Simulation summary

r2SCAN+rVV10 predicts that TlSmP2Se6 [P21] has a mean atoms-in-molecules (AIM) charge on Tl of 0.61 e, a mean atoms-in-molecules (AIM) charge on Sm of 1.88 e, a mean atoms-in-molecules (AIM) charge on P of 0.42 e and a mean atoms-in-molecules (AIM) charge on Se of -0.55 e.